Task: estimate the r²SCAN+U result for Bi2AlCrO6 in R3.
Answer: cell volume V (hexagonal axes, Z = 3) 346.5 Å³ and volume per atom 11.55 Å³

Q: What does r2SCAN meta-GGA give for NaMoF₆ in Fm-3m?
A: The unit-cell volume (Z = 4) is 566.0 Å³.

Q: What does r2SCAN meta-GGA give for ZnAlP₂N₅ in Cm?
A: The unit-cell volume (18 atoms) is 192.2 Å³ and the volume per atom is 10.68 Å³.

Q: What does DFT (PBEsol) give for TiV₃In₂Ge₂ in P3m1?
A: The unit cell volume is 138.2 Å³ and the number of atoms in the cell is 8.

Q: What does r2SCAN meta-GGA give for Y₂Hf₂O₇ in P1?
A: The cell volume V is 280.5 Å³ and the number of atoms in the cell is 22.

Task: estimate the r2SCAN meta-GGA result for Sn₂WO₅ in P2₁/c.
Answer: unit cell volume 1094 Å³ and number of atoms in the cell 64

Task: estimate the r2SCAN meta-GGA result for LaNiSb₂ in P4/nmm.
Answer: conventional cell volume (8 atoms) 197.2 Å³ and volume per atom 24.65 Å³

Q: What does r²SCAN+rVV10 give for Tl₂HfF₆ in Fm-3m?
A: The unit-cell volume (36 atoms) is 636.5 Å³.

Q: What does DFT (PBE) give for Ni₃Cu₃Sn₂ in Amm2?
A: The unit cell volume (16 atoms) is 219.7 Å³ and the volume per atom is 13.73 Å³.

Task: estimate the DFT (PBEsol) result for KRhO₂ in R3m.
Answer: cell volume (hexagonal axes) 150.2 Å³ and number of atoms in the cell 12

Task: estimate the DFT (PBEsol) result for BaAlSn in P-6m2.
Answer: unit-cell volume 93.62 Å³ and number of atoms in the cell 3

Q: What does DFT (PBEsol) give for NbZnAlGe in I-4m2?
A: The unit-cell volume is 122.9 Å³, the number of atoms in the cell is 8 and the volume per atom is 15.36 Å³.

Q: What does r2SCAN meta-GGA give for ordered MgS₀.₁₂₅Se₀.₈₇₅ in P3m1?
A: The unit cell volume is 411.4 Å³ and the number of atoms in the cell is 16.

Task: estimate the r²SCAN+D3(BJ) result for ZrSn₃S₈ in Cm.
Answer: unit cell volume (24 atoms) 551.6 Å³ and volume per atom 22.98 Å³

Task: estimate the PW91 result for Li₄AgCl₅ in Immm.
Answer: conventional cell volume 365.6 Å³, number of formula units Z 2 and volume per atom 18.28 Å³

Q: What does PET-OMat-S (machine-learned potential) give for Ba4Cu4Co2O4SeS3 in Amm2 (remark: doubtful: it relaxed to a cell whose proportions differ from the given one's by over 8%)?
A: The volume of the unit cell (36 atoms) is 649.5 Å³.

Task: estimate the r2SCAN meta-GGA result for ordered Sn₀.₅Ge₀.₅O₂ in Pnc2.
Answer: unit-cell volume (12 atoms) 126.5 Å³

Q: What does r2SCAN meta-GGA give for Zr₂Fe₃Ga in P6₃/mmc?
A: The cell volume V is 182.0 Å³ and the number of atoms in the cell is 12.

Task: estimate the r2SCAN meta-GGA result for Rb₂F₃ in Cmc2₁.
Answer: volume of the conventional unit cell 397.0 Å³ and number of formula units Z 4

Q: What does OFR2 give for In₄Bi₃Sb in I4mm?
A: The volume of the unit cell is 471.6 Å³ and the number of formula units Z is 2.

Q: What does DFT (PBEsol) give for La₄SnTe₄ in C2/m?
A: The unit-cell volume (18 atoms) is 669.9 Å³.

Task: estimate the r2SCAN meta-GGA result for ZrNbNiP in P2₁/m.
Answer: volume of the conventional unit cell 124.2 Å³ and number of atoms in the cell 8

Q: What does r2SCAN meta-GGA give for Pb4SeTe3 in C2/m?
A: The unit cell volume (16 atoms) is 535.0 Å³ and the volume per atom is 33.44 Å³.

Q: What does DFT (PBEsol) give for Ru2NiCu5 in C2/m?
A: The cell volume (Z = 2) is 191.5 Å³.